compound	symmetry	system	method	remark	result
gold silver indium antimonide (Au3AgIn3Sb2)	C222, No. 21	-	r²SCAN	-	cell volume per atom 24.0 Å3/atom
Mn-Pt-Ga compound MnPtGa	P-62m, No. 189	-	r²SCAN	-	CIELAB lightness 76; colour parameter a* -3; CIELAB b* (+ yellow, − blue) 1; chroma in the CIE L*a*b* colour space 4
HfNbCoSi2	C2/m	(100) surface, ending in Hf over Si	r²SCAN	-	work function φ 3.81 eV
Cs2SeI6	Fm-3m, No. 225	-	r²SCAN	-	cell volume per atom 44.2 Å3/atom
Ta-Ir-Zn compound TaIrZn	Cmcm, No. 63	-	r²SCAN	-	tantalum electric field gradient (Vzz) 10.8 ×10²¹ V/m²; magnitude of the Ta quadrupole coupling constant 825 MHz; highest NQR transition frequency for Ta 177 MHz; zinc electric field gradient (Vzz) 9.02 ×10²¹ V/m²; quadrupole asymmetry parameter for zinc 0.01
LaCd(100) deposited on CuInTe2(001)	-	-	r2SCAN+rVV10 with HSE06 band edges	this method failed a lab check: a barrier's change between two metals on one substrate	Schottky barrier to the conduction band 0.41 eV; Schottky barrier to the valence band 0.42 eV
potassium yttrium copper sulfide (KY2CuS4)	Cmcm, No. 63	(001) face, KCuS-terminated, with S beneath, from the bulk band edges	r²SCAN	-	surface ionization potential 4.36 eV
C12H10Na2O6P2	C2/c, No. 15	-	r2SCAN+rVV10	-	hull distance 125 meV/atom; cohesion energy 5.19 eV/atom; D_calc 1.85 g/cm³
Ta-Ir compound TaIr	P21/m, No. 11	-	r²SCAN	-	partial DOS of Ta 5d states at EF per eV and Ta atom 0.61; partial DOS of Ir 5d states at EF per eV and Ir atom 0.34
lithium barium copper hydride (LiBa2CuH6)	Fm-3m, No. 225	-	r²SCAN	-	Eg (r2SCAN, no SOC) 1.22 eV
Cd3PbS3Te	P3m1, No. 156	-	r²SCAN	-	calculated direct gap Eg,dir 0.844 eV
InAlSb2	I-42d	In on Al's site, in the growth that favours it most	r2SCAN+rVV10 with HSE06 band edges	-	ΔEf(q = 0) with the Fermi energy at the VBM 0.04 eV
Cu2ZnGeTe3S	Cm, No. 8	Vac_Zn	r2SCAN+rVV10 with HSE06 band edges	-	(0/1-) acceptor level above the valence band 0.05 eV; (0/1-) acceptor level below the conduction band 0.44 eV; (1-/2-) double acceptor level above the valence band 0.18 eV; (1-/2-) double acceptor level below the conduction band 0.31 eV
cobalt borate phosphate (Co3(BO3)(PO4))	Cm, No. 8	-	r2SCAN+U	-	valence-band separation Ev1 − Ev2 within the VBM spin channel 0.00 eV
sodium chromium fluoride (Na3Cr4F12)	R-3, No. 148	-	r2SCAN+U	-	average QTAIM atomic volume of Na 8.5 Å³; average QTAIM atomic volume of Cr 9.6 Å³; average QTAIM atomic volume of F 14.7 Å³
Ca-Al compound Ca13Al14	C2/m, No. 12	(001) face, terminated by 2 Ca, with Al beneath	r²SCAN	-	work function φ 2.91 eV